Task: estimate the DFT-r2SCAN result for ZnScGaO4 (R3m) (remark: signs depend on the cell's orientation).
Answer: Pockels tensor component r33 1.50 pm/V, Pockels tensor component r22 0.50 pm/V, Pockels tensor component r51 -0.29 pm/V and Pockels tensor component r13 0.29 pm/V